## Sr3Ag7In2 in R-3m
r2SCAN results
partial DOS of Sr 4d states at EF per eV and Sr atom: 0.80
partial DOS of Ag 4d states at EF per eV and Ag atom: 0.062
partial DOS of In 5s states at EF per eV and In atom: 0.11
partial DOS of In 5p states at EF per eV and In atom: 0.48

## ScMnZn17 in R3m
r2SCAN results
partial DOS of Sc 3d states at EF per eV and Sc atom: 0.92
partial DOS of Mn 3d states at EF per eV and Mn atom: 0.50
partial DOS of Zn 3d states at EF per eV and Zn atom: 0.006

## tetragonal Pd7BiSb2 in I4/mmm, no. 139
r2SCAN results
partial DOS of Pd 4d states at EF per eV and Pd atom: 0.42
partial DOS of Bi 6s states at EF per eV and Bi atom: 0.081
partial DOS of Bi 6p states at EF per eV and Bi atom: 0.74
partial DOS of Sb 5s states at EF per eV and Sb atom: 0.065
partial DOS of Sb 5p states at EF per eV and Sb atom: 0.61

## monoclinic KCuScS3 in P21/m, no. 11
r2SCAN results
partial DOS of Cu 3d states at EF per eV and Cu atom: 0.93
partial DOS of Sc 3d states at EF per eV and Sc atom: 0.11
partial DOS of S 3p states at EF per eV and S atom: 0.74

## tetragonal Fe4CoPtSi2 in P-4m2, no. 115
r2SCAN results
partial DOS of Fe 3d states at EF per eV and Fe atom: 0.17
partial DOS of Co 3d states at EF per eV and Co atom: 0.14
partial DOS of Pt 5d states at EF per eV and Pt atom: 0.14
partial DOS of Si 3p states at EF per eV and Si atom: 0.20

## orthorhombic TiCu5Au6 in Immm, no. 71
r2SCAN results
partial DOS of Ti 3d states at EF per eV and Ti atom: 1.73
partial DOS of Cu 3d states at EF per eV and Cu atom: 0.098
partial DOS of Au 5d states at EF per eV and Au atom: 0.092

## tetragonal CaLaIn6 in P4/mmm, no. 123
r2SCAN results
partial DOS of Ca 3d states at EF per eV and Ca atom: 0.45
partial DOS of La 5d states at EF per eV and La atom: 0.74
partial DOS of La 4f states at EF per eV and La atom: 0.16
partial DOS of In 5s states at EF per eV and In atom: 0.11
partial DOS of In 5p states at EF per eV and In atom: 0.36

## triclinic Ag2Zn6Ga3 in P-1, no. 2
r2SCAN results
partial DOS of Ag 4d states at EF per eV and Ag atom: 0.050
partial DOS of Zn 3d states at EF per eV and Zn atom: 0.008
partial DOS of Ga 4s states at EF per eV and Ga atom: 0.081
partial DOS of Ga 4p states at EF per eV and Ga atom: 0.33